DFT results

Formula	Space group	Method	Remark	Bulk/shear modulus ratio	Longitudinal wave speed cL [km/s]	Transverse elastic wave velocity vt [km/s]	Average sound velocity [km/s]	Debye temperature (ΘD) [K]	Lower limit of lattice thermal conductivity [W/(m·K)]
Sc4Co2Rh intermetallic	R-3m, rhombohedral	DFT-r2SCAN	metallic, and in good metals electrons carry most of the heat	1.86	5.20	2.91	3.24	371	0.91
Sc2SeS2	Immm, orthorhombic	DFT-r2SCAN	-	1.60	5.73	3.34	3.71	389	0.86